When CoTa₂ [No. 140] is calculated with r2SCAN, the ΔH_f is -0.18 eV/atom.
When a 2D sheet of ZnPSeS₂ [No. 12] (1 layer) is calculated with LDA (remark: doubtful: it includes the strain energy of another functional's geometry), the ΔH_f is -0.39 eV/atom.
We ran r2SCAN on IrFeV₂ [No. 47] and found that its ΔH_f is -0.41 eV/atom.
We ran r2SCAN on BiCa₂Rb₃O₆ [No. 12] and found that its ΔH_f is -2.01 eV/atom.
We ran r2SCAN+rVV10 on RuAsSe [No. 14] and found that its ΔH_f is -0.56 eV/atom.
When GeTeS₄ [No. 1] is calculated with r2SCAN+rVV10, the ΔH_f is -0.17 eV/atom.
When CrRbP₂Se₃S₄ [No. 5] is calculated with r2SCAN+rVV10, the ΔH_f is -0.64 eV/atom.
We ran PBEsol on NiMnN [No. 10] (1 + 1 superlattice) and found that its ΔH_f is -0.24 eV/atom.
When Ba₄AsCl₅ [No. 71] is calculated with N12 (remark: doubtful: it includes the strain energy of another functional's geometry), the ΔH_f is -2.12 eV/atom.
When β-thallium(I) orthovanadate [No. 44] is calculated with HSE06, the ΔH_f is -1.54 eV/atom.
We ran r2SCAN on RhGe4 [P3121] and found that its ΔH_f is -0.13 eV/atom.
We ran SevenNet-0 (machine-learned potential) on AgMg₂EuSi [No. 107] and found that its ΔH_f is -0.31 eV/atom.
When Al₃PtSr [No. 107] is calculated with PBEsol, the ΔH_f is -0.66 eV/atom.
When defect chalcopyrite mercury thiogallate is calculated with PBE, the ΔH_f is -0.55 eV/atom.
When RuNbSi₂ [No. 62] is calculated with LDA, the ΔH_f is -0.70 eV/atom.
When Cu₃Rh₄ [No. 139] is calculated with r2SCAN, the ΔH_f is 0.05 eV/atom.